DFT results

At the rSCAN level, alpha-NiS shows a cell volume (4 atoms) of 52.30 Å³.
At the DFT-PBEsol level, Ta2LaRbO7 (space group P4/mmm, #123) shows a cell volume of 167.7 Å³ and a number of atoms in the cell of 11.
According to MACE-MPA-0 (machine-learned potential), Eu2HgCd (space group I4/mmm) has a cell volume of 244.6 Å³ and a number of atoms in the cell of 8.
At the DFT-r2SCAN level, OsWV2 (space group Fm-3m, #225) shows a cell volume (Z = 4) of 222.7 Å³ and a volume per atom of 13.92 Å³.
According to DFT-HSE06, Cu2MgSiTe2S2 (space group Pmn21, #31) has a cell volume (Z = 2) of 367.8 Å³.
According to r2SCAN+rVV10, Am2SrSe4 (space group I-42d, #122) has a cell volume (28 atoms) of 712.3 Å³.
According to DFT-r2SCAN, MoAg2O4 (space group Fd-3m, #227) has a cell volume of 803.6 Å³, a number of formula units Z of 8 and a volume per atom of 14.35 Å³.
At the MACE-MPA-0 (machine-learned potential) level, Ti2CO (space group R-3m) shows a cell volume (hexagonal axes, 12 atoms) of 121.4 Å³ and a volume per atom of 10.12 Å³.
At the SevenNet-0 (machine-learned potential) level, CoPdNi4 (space group P3m1) shows a cell volume of 70.49 Å³ and a number of atoms in the cell of 6.
At the DFT-PBEsol level, c-BP shows a cell volume (Z = 4) of 92.66 Å³.
At the PET-OMat-S (machine-learned potential) level, WZr2HfF12 (space group R-3m, #166) (remark: doubtful: it relaxed to a cell whose proportions differ from the given one's by over 8%) shows a cell volume (hexagonal axes) of 903.6 Å³ and a number of formula units Z of 3.
According to PET-OMat-S (machine-learned potential), PtNiHf6 (space group Pm-3, #200) has a cell volume of 155.8 Å³ and a number of formula units Z of 1.